First-principles data

Formula, Space group, Method, Cell volume V [Å³], Number of atoms in the cell
ordered Hg0.5Zn0.5S0.75Te0.25, P3m1, MACE-MPA-0 (machine-learned potential), 204.3, 8